crystal & space group & functional & result \\
\hline
GaSbTe2 & R-3m & r2SCAN+rVV10 & nearest neighbours (Ga–Te) 3.04 Å; nearest neighbours (Sb–Te) 3.10 Å \\
orthorhombic B$_{6}$RuSc$_{2}$ & Pbam, #55 & r²SCAN & nearest neighbours (B–B) 1.71 Å; nearest neighbours (Ru–B) 2.27 Å; nearest neighbours (Sc–B) 2.47 Å \\
orthorhombic Ni$_{2}$RhSc$_{6}$ & Immm, #71 & r²SCAN & nearest neighbours (Ni–Ni) 2.20 Å; nearest neighbours (Sc–Ni) 2.53 Å; nearest neighbours (Sc–Rh) 2.69 Å \\
La2MgHfO6 & P21/c & r²SCAN & nearest neighbours (Hf–O) 2.07 Å; nearest neighbours (Mg–O) 2.10 Å; nearest neighbours (La–O) 2.39 Å \\
monoclinic MnRbSbTe$_{3}$ & P2$_{1}$/m, #11 & r2SCAN+rVV10 & nearest neighbours (Mn–Te) 2.71 Å; nearest neighbours (Sb–Te) 2.86 Å; nearest neighbours (Rb–Te) 3.68 Å \\
Zn2P2S6 & P-1 & r2SCAN+rVV10 & nearest neighbours (P–S) 2.00 Å; nearest neighbours (Zn–S) 2.30 Å \\
Mn2O2(CN2) & C2/m, no. 12 & r²SCAN & nearest neighbours (C–N) 1.22 Å; nearest neighbours (Mn–O) 1.83 Å \\
tetragonal Ga$_{2}$Pd$_{9}$Sr & I4$_{1}$/amd, #141 & r²SCAN & nearest neighbours (Pd–Ga) 2.59 Å; nearest neighbours (Sr–Pd) 3.30 Å \\